DFT results

* ScNi4Au (F-43m), +1.2% uniaxial strain along [111]: r²SCAN lowest ω_opt(Γ) (< 0 if imaginary) 112.7 cm-1